r²SCAN run on Au4SnSb (F-43m) finished: Au 5d PDOS at EF (states/eV/Au atom) = 0.056, Sn 5s PDOS at EF (states/eV/Sn atom) = 0.092, Sn 5p PDOS at EF (states/eV/Sn atom) = 0.35, Sb 5s PDOS at EF (states/eV/Sb atom) = 0.049, Sb 5p PDOS at EF (states/eV/Sb atom) = 0.52
r²SCAN run on Y2PtN2 (I4/mmm) finished: Y 4d PDOS at EF (states/eV/Y atom) = 0.033, Pt 5d PDOS at EF (states/eV/Pt atom) = 0.048, N 2p PDOS at EF (states/eV/N atom) = 0.048
r²SCAN+rVV10 run on LaGeSb (Cmcm, No. 63) finished: La 5d PDOS at EF (states/eV/La atom) = 0.32, La 4f PDOS at EF (states/eV/La atom) = 0.071, Ge 4s PDOS at EF (states/eV/Ge atom) = 0.007, Ge 4p PDOS at EF (states/eV/Ge atom) = 0.19, Sb 5s PDOS at EF (states/eV/Sb atom) = 0.040, Sb 5p PDOS at EF (states/eV/Sb atom) = 0.23
r²SCAN run on AuSc3N2 (P63/mmc) finished: Au 5d PDOS at EF (states/eV/Au atom) = 0.064, Sc 3d PDOS at EF (states/eV/Sc atom) = 0.57, N 2p PDOS at EF (states/eV/N atom) = 0.052